Computed values

r²SCAN predicts that MgHf₂P₃ [#164] has a states at the Fermi level of 0.20 per eV per atom. r²SCAN+rVV10 gives diplatinum silicide (100) [I4/mmm] grown on copper(100) [Fm3̄m], lattice match 3 a work of separation of 3.03 J/m², a shortest distance across of 2.39 Å and a contact potential of 0.657 eV.